Crystal, Symmetry, Theory, E_surf for the lowest-energy termination of the most easily formed face [J m-2], Work function Φ for the most stable facet and termination [eV]
Re1 Ta5, P4/mmm, r²SCAN+rVV10, 2.92, 4.98